Ca5P3 (P63/mcm), (0001) surface by r²SCAN+rVV10 => workfunction 1.69 eV
BaSi2S5 (Fd-3m) by r²SCAN+rVV10 shifted to the HSE06 gap => direct absorption onset at α = 10 μm⁻¹ 4.83 eV, 589 nm absorption coefficient due to k-conserving transitions 0.00 per μm, ideal solar conversion efficiency of a 0.5 micron thick PV cell without phonon-assisted absorption 0.0 %
AgCd2AlTe4 (I-42m) by G₀W₀@r²SCAN, with spin-orbit coupling where it matters, at 300 K => m*_DOS (electrons, G0W0) 0.12 m_0
ScMgIr2 (P4/mmm) by DFT-r2SCAN => DOS at EF 0.31 per eV per atom
tetragonal TlInTe2 (I4/mcm), at 300 K by r²SCAN+rVV10 => frequency at which the normalised accumulated lattice thermal conductivity for 100 nm crystallites reaches 50% 46 1/cm, frequency at which the normalised accumulated lattice thermal conductivity for 100 nm crystallites reaches 90% 160 1/cm
ordered In0.75Al0.25As (P-43m), point defect As_In, Δμ at the growth limit of lowest defect ΔHf by r²SCAN+rVV10 with HSE06 band edges => formation energy for EF in the middle of the band gap 1.26 eV
Pt3Ag7 (C2/m), +1.5% equibiaxial strain in (001) by DFT-HSE06 => density of states within about 0.2 eV of the Fermi energy 0.232 states/eV per atom
hexagonal Sb2Te, T/K = 300 by r²SCAN+rVV10 => median speed of the phonons responsible for heat conduction along the easiest heat-flow direction 1.0 km s⁻¹, median lifetime of heat-carrying phonons along the direction of highest thermal conductivity 8.9 ps
Be2Si2As3P (C2) by DFT-r2SCAN (remark: signs depend on the cell's orientation) => r41 (ionic) -0.15 pm/V, r61 (ionic) 0.31 pm/V, r12 (ionic) 0.31 pm/V, r63 (ionic) -0.18 pm/V, r52 (ionic) -0.20 pm/V, r43 (ionic) -0.23 pm/V
CaCo4As2 (P4_2/mnm), (001) facet, 9.0-Å-thick slab by DFT-PBEsol => density of states within about 0.2 eV of the Fermi energy 1.214 states/eV per atom, near-EF spin polarization -33.05 %, largest local spin magnetic moment μ_spin 1.270 μ_B
Ti2Mo4Si5 (Ibam) by DFT-r2SCAN => atomic volume 14.4 Å³/atom
KAmHfZrO6 (Cm) by DFT-r2SCAN => electric field gradient Vzz at K -1.15 ×10²¹ V/m², EFG asymmetry (K) 0.87, absolute value of the nuclear quadrupole coupling constant of potassium 1.68 MHz, maximum potassium nuclear quadrupole resonance (NQR) frequency 0.942 MHz, electric field gradient Vzz at Hf 10.7 ×10²¹ V/m², EFG asymmetry (Hf) 0.48
Nb2NiRuSn2 (I-42d) by DFT-r2SCAN => u_rms of Sn along c at 298 K 0.066 Å, rms thermal displacement of Sn atoms normal to the c axis at 298 K 0.066 Å
gersdorffite-P213 (NiAsS) by DFT-r2SCAN => electric field gradient Vzz at Ni -1.46 ×10²¹ V/m², EFG asymmetry (Ni) 0.00, absolute value of the nuclear quadrupole coupling constant of nickel 5.70 MHz, maximum nickel nuclear quadrupole resonance (NQR) frequency 2.85 MHz, electric field gradient Vzz at As 19.9 ×10²¹ V/m², EFG asymmetry (As) 0.00
amorphous SiO2/largely crystalline HfO2 with an oxide layer whose cations are 50% La and 50% Nb by DFT-r2SCAN (remark: a learned potential made the glass) => change in threshold voltage -0.347 V, added stack thickness Δt 3.125 Å, ΔE per cation vs. crystalline oxide -0.415 eV
DyMg2Cu9 (P6_3/mmc) by DFT-r2SCAN => spectral width of the indefinite-permittivity range 0.00 eV, mean imaginary part of the interband dielectric function from 800 to 2500 nm 53